{"formula": "orthorhombic tellurium disulfide", "sg": "P2_12_12, no. 18", "case": "light: 520, lifetime: 1, gap: HSE06, bands: semilocal, shift: 0.22", "xc": "HSE06, with r2SCAN's spin-orbit correction and a shift set by hand", "remark": "with an input set by hand", "calculated cell absorber E_g [eV]": 1.88}